[r2SCAN meta-GGA] Ca4RuGa (C2/c): interband ε2 (0.5 eV) = 37, interband ε2 (0.75 eV) = 36, interband ε2 (1 eV) = 35, interband ε2 (1.25 eV) = 30, interband ε2 (1.5 eV) = 22, interband ε2 (2 eV) = 15
[r2SCAN meta-GGA] ZnTi2Se4 (Fd-3m): interband ε2 (0.5 eV) = 14, interband ε2 (0.75 eV) = 9.4, interband ε2 (1 eV) = 6.8, interband ε2 (1.25 eV) = 2.8, interband ε2 (1.5 eV) = 1.1, interband ε2 (2 eV) = 3.1
[r2SCAN meta-GGA] TaW6Mo5 (Immm): interband ε2 (3 eV) = 24, interband ε2 (5 eV) = 23
[r2SCAN+rVV10] Sc6BiSb2Te3 (C2/m): interband ε2 (3 eV) = 10, interband ε2 (5 eV) = 7.8
[r2SCAN meta-GGA] ordered Hf1.5Zr0.5N (C2/m): interband ε2 (3 eV) = 10, interband ε2 (5 eV) = 7.0
[r2SCAN+rVV10] BiSnSe (Cm): interband ε2 (3 eV) = 20, interband ε2 (5 eV) = 5.5
[r2SCAN meta-GGA] La2IrB10 (Pbam): interband ε2 (3 eV) = 9.4, interband ε2 (5 eV) = 8.3
[r2SCAN meta-GGA] AgIn4 (I4/m): interband ε2 (0.5 eV) = 122, interband ε2 (0.75 eV) = 99, interband ε2 (1 eV) = 54, interband ε2 (1.25 eV) = 46, interband ε2 (1.5 eV) = 33, interband ε2 (2 eV) = 16
[r2SCAN meta-GGA] Ta5Nb4Ir (P4/mmm): interband ε2 (3 eV) = 15, interband ε2 (5 eV) = 18
[r2SCAN meta-GGA] LaAu2Zn4 (P42/mnm): interband ε2 (0.5 eV) = 104, interband ε2 (0.75 eV) = 69, interband ε2 (1 eV) = 40, interband ε2 (1.25 eV) = 30, interband ε2 (1.5 eV) = 32, interband ε2 (2 eV) = 22
[r2SCAN meta-GGA] YSc2Se3 (Immm): interband ε2 (0.5 eV) = 75, interband ε2 (0.75 eV) = 21, interband ε2 (1 eV) = 8.3, interband ε2 (1.25 eV) = 5.0, interband ε2 (1.5 eV) = 3.7, interband ε2 (2 eV) = 2.9
[r2SCAN meta-GGA] La2Ni2GeSi (P4mm): interband ε2 (3 eV) = 12, interband ε2 (5 eV) = 10
[r2SCAN meta-GGA] Hf2NbIr (P4/mmm): interband ε2 (0.5 eV) = 87, interband ε2 (0.75 eV) = 58, interband ε2 (1 eV) = 48, interband ε2 (1.25 eV) = 39, interband ε2 (1.5 eV) = 27, interband ε2 (2 eV) = 16
[r2SCAN meta-GGA] Ag2ZnAlS4 (I-4): interband ε2 (3 eV) = 0.63, interband ε2 (5 eV) = 4.7
[r2SCAN meta-GGA] Pd8Al2Se (C2/m): interband ε2 (3 eV) = 12, interband ε2 (5 eV) = 5.6
[r2SCAN+U] HoCu3Mn4O12 (Im-3): interband ε2 (0.5 eV) = 4.4, interband ε2 (0.75 eV) = 2.1, interband ε2 (1 eV) = 1.5, interband ε2 (1.25 eV) = 1.4, interband ε2 (1.5 eV) = 1.4, interband ε2 (2 eV) = 3.9
[r2SCAN meta-GGA] Y2Au4Zn3 (Cmce): interband ε2 (3 eV) = 8.0, interband ε2 (5 eV) = 7.1
[r2SCAN meta-GGA] FrGaGe (P-6m2): interband ε2 (0.5 eV) = 9.0, interband ε2 (0.75 eV) = 20, interband ε2 (1 eV) = 21, interband ε2 (1.25 eV) = 12, interband ε2 (1.5 eV) = 8.8, interband ε2 (2 eV) = 6.3
[r2SCAN meta-GGA] YZr4Ru5 (P4/mmm): interband ε2 (3 eV) = 20, interband ε2 (5 eV) = 12
[r2SCAN meta-GGA] ZrNb3C4 (R-3m): interband ε2 (3 eV) = 8.9, interband ε2 (5 eV) = 12
[r2SCAN meta-GGA] Zr2TaPd (P4/mmm): interband ε2 (0.5 eV) = 55, interband ε2 (0.75 eV) = 59, interband ε2 (1 eV) = 47, interband ε2 (1.25 eV) = 40, interband ε2 (1.5 eV) = 32, interband ε2 (2 eV) = 23
[r2SCAN meta-GGA] ScHf3Rh4 (Pmmm): interband ε2 (0.5 eV) = 47, interband ε2 (0.75 eV) = 26, interband ε2 (1 eV) = 16, interband ε2 (1.25 eV) = 13, interband ε2 (1.5 eV) = 13, interband ε2 (2 eV) = 9.2
[r2SCAN meta-GGA] Y3InO (I4/mmm): interband ε2 (0.5 eV) = 35, interband ε2 (0.75 eV) = 34, interband ε2 (1 eV) = 28, interband ε2 (1.25 eV) = 25, interband ε2 (1.5 eV) = 23, interband ε2 (2 eV) = 14
[r2SCAN meta-GGA] ZrBeCd (Cmcm): interband ε2 (0.5 eV) = 24, interband ε2 (0.75 eV) = 22, interband ε2 (1 eV) = 26, interband ε2 (1.25 eV) = 27, interband ε2 (1.5 eV) = 32, interband ε2 (2 eV) = 35
[r2SCAN meta-GGA] LaAgGa2 (Cmcm): interband ε2 (0.5 eV) = 70, interband ε2 (0.75 eV) = 38, interband ε2 (1 eV) = 28, interband ε2 (1.25 eV) = 29, interband ε2 (1.5 eV) = 29, interband ε2 (2 eV) = 25
[r2SCAN meta-GGA] LiY2AlO (P4/mmm): interband ε2 (0.5 eV) = 24, interband ε2 (0.75 eV) = 28, interband ε2 (1 eV) = 17, interband ε2 (1.25 eV) = 17, interband ε2 (1.5 eV) = 18, interband ε2 (2 eV) = 14
[r2SCAN meta-GGA] RbLi4Ag3F12 (Im-3): interband ε2 (0.5 eV) = 0.00, interband ε2 (0.75 eV) = 0.00, interband ε2 (1 eV) = 0.00, interband ε2 (1.25 eV) = 0.11, interband ε2 (1.5 eV) = 0.03, interband ε2 (2 eV) = 0.38
[r2SCAN meta-GGA] LaSc2O4 (Cmcm): interband ε2 (0.5 eV) = 14, interband ε2 (0.75 eV) = 11, interband ε2 (1 eV) = 9.4, interband ε2 (1.25 eV) = 4.8, interband ε2 (1.5 eV) = 2.4, interband ε2 (2 eV) = 0.82
[r2SCAN meta-GGA] Sc4Pd2Pt (R-3m): interband ε2 (0.5 eV) = 48, interband ε2 (0.75 eV) = 59, interband ε2 (1 eV) = 46, interband ε2 (1.25 eV) = 27, interband ε2 (1.5 eV) = 18, interband ε2 (2 eV) = 12
[r2SCAN meta-GGA] cubic Laves phase ScFe2: interband ε2 (0.5 eV) = 46, interband ε2 (0.75 eV) = 45, interband ε2 (1 eV) = 41, interband ε2 (1.25 eV) = 27, interband ε2 (1.5 eV) = 26, interband ε2 (2 eV) = 26
[r2SCAN meta-GGA] La4Ni2C5 (Pmm2): interband ε2 (3 eV) = 9.4, interband ε2 (5 eV) = 6.4
[r2SCAN meta-GGA] Mg4Pd2In3 (C2/m): interband ε2 (0.5 eV) = 86, interband ε2 (0.75 eV) = 58, interband ε2 (1 eV) = 40, interband ε2 (1.25 eV) = 29, interband ε2 (1.5 eV) = 28, interband ε2 (2 eV) = 19